First-principles data

Q: What does r²SCAN+rVV10 give for Bi16Ge16IrTe47 (Cm)?
A: The net magnetic moment is 0.0 μB per atom.

Q: What does r2SCAN give for Fe4AsP (Imma) (remark: not the ground state)?
A: The net magnetic moment is 1.8 μB per atom.

Task: estimate the r2SCAN result for Na₃Cd₃RuO₈ (R3̄m, no. 166).
Answer: net magnetic moment 0.1 μB per atom

Q: What does r2SCAN give for TaNiRuRh (Pmmm)?
A: The net magnetic moment is 0.0 μB per atom.

Q: What does r2SCAN give for Sc8NiCu2 (C2/m)?
A: The net magnetic moment is 0.2 μB per atom.

Q: What does r²SCAN+rVV10 give for Co3Pd2 (P4/mmm)?
A: The net magnetic moment is 1.3 μB per atom.

Task: estimate the r²SCAN+rVV10 result for Bi2NbO5 (P2/c).
Answer: net magnetic moment 0.0 μB per atom

Task: estimate the HSE06 result for AgInGaAsS2 (Imm2).
Answer: net magnetic moment 0.0 μB per atom